Within GGA-PBEsol, ordered Ta0.75Nb0.25As [C2, monoclinic] is found to have a conventional cell volume (16 atoms) of 272.8 Å³.
trinickel boride (Ni3B) [Pnma, orthorhombic] was studied in PET-OMATPES (a learned potential that was trained on r²SCAN), at its own relaxed structure and not DFT's, where its conventional cell volume equals 146.4 Å³ and its number of atoms in the cell equals 16.
Within r²SCAN, Li3Nb3TeO12 [R3, rhombohedral] is found to have a unit cell volume (hexagonal axes, 57 atoms) of 623.6 Å³ and a volume per atom of 10.94 Å³.
PbMg2O4 [P4122, tetragonal] was studied in HSEsol, where its volume of the conventional unit cell (28 atoms) equals 333.5 Å³.
Within HSE, BaAgCuAs2 [P4/nmm, tetragonal] is found to have a cell volume V (10 atoms) of 215.1 Å³ and a volume per atom of 21.51 Å³.
Within r²SCAN+rVV10, Y3Ag2Ga [P4/mmm, tetragonal] is found to have a conventional cell volume (Z = 1) of 138.9 Å³ and a volume per atom of 23.14 Å³.
AlB2N2P [I-4m2, tetragonal] was studied in GGA-PBE, where its conventional cell volume equals 113.6 Å³ and its number of atoms in the cell equals 12.
V4C3N [Pm-3m, cubic] was studied in GGA-PBEsol, where its volume of the unit cell (8 atoms) equals 69.30 Å³.
KZn4(BO3)3 [P2/c] was studied in r²SCAN+D4, where its unit cell volume (34 atoms) equals 422.6 Å³ and its volume per atom equals 12.43 Å³.
TaRe4C3 [P-6m2, hexagonal] was studied in r²SCAN, where its volume of the unit cell (Z = 1) equals 91.84 Å³.
Within GGA-PBEsol, MgZrRhZn [F-43m] is found to have a conventional cell volume of 264.4 Å³, a number of formula units Z of 4 and a volume per atom of 16.53 Å³.
Nb3Bi [Pm-3n] was studied in GGA-PBEsol, where its volume of the conventional unit cell (Z = 2) equals 149.4 Å³.